DFT results

Compound, Space group, Case, Method, Remark, Volume per atom [Å^3/atom]
La3Au2Sn4, C2/m, -, r²SCAN+rVV10, -, 27.7
Ge5Si, P3m1, -0.8% uniaxial strain along [0001], Tersoff (force field), -, 22.0
Zr3CoZn2, P4/mmm, -, HSEsol, not the ground state; doubtful, 17.0
CdZnS2, P-4m2, -0.8% biaxial strain in the (110) plane, PET-OMat-S (machine-learned potential), -, 22.9